Computed values

Formula & Space group & Method & Remark & Result \\
\hline
ZnNiO$_2$ & No. 47 & CAM-B3LYP & - & total spin moment per formula unit 0.00 μB \\
antiperovskite Yb3SnO & Pm-3m & r²SCAN & - & total magnetic moment 0.00 μB per formula unit \\
monoclinic LiInSnF6 & Pc, no. 7 & r²SCAN & - & total spin moment 0.00 μB per formula unit \\
Co$_2$Al$_3$ & No. 139 & AM05+SOC & other calculations of this phase find no net moment & magnetic moment per formula unit 0.94 μB \\